First-principles data

Li3TaO4 in P2/c, holes; HSE06+SOC; Seebeck coefficient at 300 K (doping 1e+18 per cm³): 686 μV/K; Seebeck coefficient at 300 K (doping 1e+19 per cm³): 488 μV/K; Seebeck coefficient at 300 K (doping 1e+20 per cm³): 295 μV/K; Seebeck coefficient at 300 K (doping 1e+21 per cm³): 134 μV/K
Ba2Mg2P3 in C2/m, holes; r2SCAN+SOC (remark: The undoped crystal's own electrons and holes change the coefficient by 10 μV/K or more up to 10¹⁸ per cm³ at 600 K and up to 10¹⁹ at 900 K, and the second set's often at heavier doping and lower temperature too. Those values, of which some even have their sign reversed, hang on the gap, and on giving electrons and holes the same relaxation time. r2SCAN usually makes a gap too narrow. HSE06 gives these bands a gap of 0.94 eV); Seebeck coefficient at 300 K (doping 1e+18 per cm³): 533 μV/K; Seebeck coefficient at 300 K (doping 1e+19 per cm³): 336 μV/K; Seebeck coefficient at 300 K (doping 1e+20 per cm³): 150 μV/K; Seebeck coefficient at 300 K (doping 1e+21 per cm³): 9 μV/K
L-LiTa3O8, holes; HSE06+SOC; Seebeck coefficient at 300 K (doping 1e+18 per cm³): 644 μV/K; Seebeck coefficient at 300 K (doping 1e+19 per cm³): 446 μV/K; Seebeck coefficient at 300 K (doping 1e+20 per cm³): 252 μV/K
tetragonal CaAgInF6 in P42nm, electrons; r2SCAN+SOC; Seebeck coefficient at 300 K (doping 1e+18 per cm³): -418 μV/K; Seebeck coefficient at 300 K (doping 1e+19 per cm³): -226 μV/K; Seebeck coefficient at 300 K (doping 1e+20 per cm³): -75 μV/K
orthorhombic Nb(S2)(P2S6) in Cmce, holes; HSE06+SOC (remark: The holes are so heavy that they may hop rather than move in bands, which the calculation assumes); Seebeck coefficient at 300 K (doping 1e+18 per cm³): 709 μV/K; Seebeck coefficient at 300 K (doping 1e+19 per cm³): 510 μV/K; Seebeck coefficient at 300 K (doping 1e+20 per cm³): 310 μV/K; Seebeck coefficient at 300 K (doping 1e+21 per cm³): 95 μV/K
tetragonal La2Ag2O2SeS in P4mm, holes; HSE06+SOC; Seebeck coefficient at 300 K (doping 1e+18 per cm³): 465 μV/K; Seebeck coefficient at 300 K (doping 1e+19 per cm³): 274 μV/K; Seebeck coefficient at 300 K (doping 1e+20 per cm³): 129 μV/K; Seebeck coefficient at 300 K (doping 1e+21 per cm³): 48 μV/K
PbSe in P63mc, holes; r2SCAN+SOC (remark: The undoped crystal's own electrons and holes change the coefficient by 10 μV/K or more up to 10¹⁸ per cm³ at 300 K, up to 10¹⁹ at 600 K and up to 10²⁰ at 900 K, and the second set's often at heavier doping and lower temperature too. Those values, of which some even have their sign reversed, hang on the gap, and on giving electrons and holes the same relaxation time. r2SCAN usually makes a gap too narrow. HSE06 gives these bands a gap of 0.11 eV); Seebeck coefficient at 300 K (doping 1e+18 per cm³): 67 μV/K; Seebeck coefficient at 300 K (doping 1e+19 per cm³): 114 μV/K; Seebeck coefficient at 300 K (doping 1e+20 per cm³): 69 μV/K
orthorhombic MgHg2S3 in Cmc21, holes; HSE06+SOC; Seebeck coefficient at 300 K (doping 1e+18 per cm³): 573 μV/K; Seebeck coefficient at 300 K (doping 1e+19 per cm³): 376 μV/K; Seebeck coefficient at 300 K (doping 1e+20 per cm³): 191 μV/K; Seebeck coefficient at 300 K (doping 1e+21 per cm³): 69 μV/K
ZnGeAsP in I212121, holes; r2SCAN+SOC (remark: The undoped crystal's own electrons and holes change the coefficient by 10 μV/K or more up to 10¹⁸ per cm³ at 900 K, and the second set's often at heavier doping and lower temperature too. Those values hang on the gap, and on giving electrons and holes the same relaxation time. r2SCAN usually makes a gap too narrow. HSE06 gives these bands a gap of 1.60 eV); Seebeck coefficient at 300 K (doping 1e+18 per cm³): 446 μV/K; Seebeck coefficient at 300 K (doping 1e+19 per cm³): 260 μV/K; Seebeck coefficient at 300 K (doping 1e+20 per cm³): 117 μV/K; Seebeck coefficient at 300 K (doping 1e+21 per cm³): 41 μV/K
monoclinic Bi14Mo5O36 in C2, electrons; r2SCAN+SOC (remark: The electrons are so heavy that they may hop rather than move in bands, which the calculation assumes); Seebeck coefficient at 300 K (doping 1e+18 per cm³): -638 μV/K; Seebeck coefficient at 300 K (doping 1e+19 per cm³): -440 μV/K; Seebeck coefficient at 300 K (doping 1e+20 per cm³): -249 μV/K; Seebeck coefficient at 300 K (doping 1e+21 per cm³): -82 μV/K
cubic LuRh3C in Pm-3m, electrons; HSE06+SOC; Seebeck coefficient at 300 K (doping 1e+18 per cm³): -11 μV/K; Seebeck coefficient at 300 K (doping 1e+19 per cm³): -11 μV/K; Seebeck coefficient at 300 K (doping 1e+20 per cm³): -14 μV/K; Seebeck coefficient at 300 K (doping 1e+21 per cm³): -15 μV/K
orthorhombic Y2Si(PO4)2(P2O7) in P21212, holes; r2SCAN+SOC; Seebeck coefficient at 300 K (doping 1e+18 per cm³): 672 μV/K; Seebeck coefficient at 300 K (doping 1e+19 per cm³): 474 μV/K; Seebeck coefficient at 300 K (doping 1e+20 per cm³): 276 μV/K; Seebeck coefficient at 300 K (doping 1e+21 per cm³): 93 μV/K
tetragonal YOF in P4/nmm, electrons; HSE06+SOC; Seebeck coefficient at 300 K (doping 1e+18 per cm³): -416 μV/K; Seebeck coefficient at 300 K (doping 1e+19 per cm³): -224 μV/K; Seebeck coefficient at 300 K (doping 1e+20 per cm³): -74 μV/K
tetragonal In2SiTe in I-42d, electrons; r2SCAN+SOC (remark: The undoped crystal's own electrons and holes change the coefficient by 10 μV/K or more up to 10¹⁸ per cm³ at 900 K, and the second set's often at heavier doping and lower temperature too. Those values hang on the gap, and on giving electrons and holes the same relaxation time. r2SCAN usually makes a gap too narrow. HSE06 gives these bands a gap of 0.98 eV); Seebeck coefficient at 300 K (doping 1e+18 per cm³): -158 μV/K; Seebeck coefficient at 300 K (doping 1e+19 per cm³): -59 μV/K; Seebeck coefficient at 300 K (doping 1e+20 per cm³): -86 μV/K
hexagonal SrCaP2 in P-62m, holes; HSE06+SOC; Seebeck coefficient at 300 K (doping 1e+18 per cm³): 459 μV/K; Seebeck coefficient at 300 K (doping 1e+19 per cm³): 268 μV/K; Seebeck coefficient at 300 K (doping 1e+20 per cm³): 112 μV/K; Seebeck coefficient at 300 K (doping 1e+21 per cm³): 30 μV/K
orthorhombic Ag5BiSe4 in Immm, holes; r2SCAN+SOC (remark: The undoped crystal's own electrons and holes change the coefficient by 10 μV/K or more up to 10¹⁹ per cm³ at 300 K, up to 10²⁰ at 600 K and up to 10²⁰ at 900 K, and the second set's often at heavier doping and lower temperature too. Those values, of which some even have their sign reversed, hang on the gap, and on giving electrons and holes the same relaxation time. r2SCAN usually makes a gap too narrow. HSE06 gives these bands a gap of 0.43 eV); Seebeck coefficient at 300 K (doping 1e+18 per cm³): 7 μV/K; Seebeck coefficient at 300 K (doping 1e+19 per cm³): 161 μV/K; Seebeck coefficient at 300 K (doping 1e+20 per cm³): 156 μV/K; Seebeck coefficient at 300 K (doping 1e+21 per cm³): 32 μV/K
CsK2Sb in Fm-3m, holes; HSE06+SOC; Seebeck coefficient at 300 K (doping 1e+18 per cm³): 631 μV/K; Seebeck coefficient at 300 K (doping 1e+19 per cm³): 434 μV/K; Seebeck coefficient at 300 K (doping 1e+20 per cm³): 244 μV/K; Seebeck coefficient at 300 K (doping 1e+21 per cm³): 86 μV/K
orthorhombic Bi3ScO7 in C2221, electrons; HSE06+SOC; Seebeck coefficient at 300 K (doping 1e+18 per cm³): -202 μV/K; Seebeck coefficient at 300 K (doping 1e+19 per cm³): -303 μV/K; Seebeck coefficient at 300 K (doping 1e+20 per cm³): -167 μV/K; Seebeck coefficient at 300 K (doping 1e+21 per cm³): -42 μV/K
orthorhombic Li(NH3)I in Cmc21, electrons; r2SCAN+SOC; Seebeck coefficient at 300 K (doping 1e+18 per cm³): -373 μV/K; Seebeck coefficient at 300 K (doping 1e+19 per cm³): -186 μV/K; Seebeck coefficient at 300 K (doping 1e+20 per cm³): -55 μV/K
orthorhombic InOF in Fddd, electrons; r2SCAN+SOC; Seebeck coefficient at 300 K (doping 1e+18 per cm³): -323 μV/K; Seebeck coefficient at 300 K (doping 1e+19 per cm³): -144 μV/K; Seebeck coefficient at 300 K (doping 1e+20 per cm³): -39 μV/K
rhombohedral CsDyS2 in R-3m, electrons; r2SCAN+SOC; Seebeck coefficient at 300 K (doping 1e+18 per cm³): -512 μV/K; Seebeck coefficient at 300 K (doping 1e+19 per cm³): -316 μV/K; Seebeck coefficient at 300 K (doping 1e+20 per cm³): -138 μV/K; Seebeck coefficient at 300 K (doping 1e+21 per cm³): -36 μV/K
orthorhombic Hg(NH2)Cl in Pmma, holes; r2SCAN+SOC; Seebeck coefficient at 300 K (doping 1e+18 per cm³): 589 μV/K; Seebeck coefficient at 300 K (doping 1e+19 per cm³): 393 μV/K; Seebeck coefficient at 300 K (doping 1e+20 per cm³): 211 μV/K; Seebeck coefficient at 300 K (doping 1e+21 per cm³): 71 μV/K
monoclinic BiTeS in C2/m, holes; r2SCAN+SOC (remark: The undoped crystal's own electrons and holes change the coefficient by 10 μV/K or more up to 10²⁰ per cm³ at 300 K, up to 10²⁰ at 600 K and up to 10²¹ at 900 K, and the second set's often at heavier doping and lower temperature too. Those values, of which some even have their sign reversed, hang on the overlap, and on giving electrons and holes the same relaxation time. r2SCAN can close a real gap. HSE06 gives these bands no gap); Seebeck coefficient at 300 K (doping 1e+18 per cm³): -77 μV/K; Seebeck coefficient at 300 K (doping 1e+19 per cm³): -74 μV/K; Seebeck coefficient at 300 K (doping 1e+20 per cm³): -32 μV/K; Seebeck coefficient at 300 K (doping 1e+21 per cm³): 19 μV/K
tetragonal Sc2TiRh5B2 in P4/mbm, holes; r2SCAN+SOC (remark: The undoped crystal's own electrons and holes change the coefficient by 10 μV/K or more up to 10²¹ per cm³ at 300 K, up to 10²¹ at 600 K and up to 10²¹ at 900 K, and the second set's often at heavier doping and lower temperature too. Those values, of which some even have their sign reversed, hang on the overlap, and on giving electrons and holes the same relaxation time. r2SCAN can close a real gap); Seebeck coefficient at 300 K (doping 1e+18 per cm³): -6 μV/K; Seebeck coefficient at 300 K (doping 1e+19 per cm³): -6 μV/K; Seebeck coefficient at 300 K (doping 1e+20 per cm³): -6 μV/K; Seebeck coefficient at 300 K (doping 1e+21 per cm³): -4 μV/K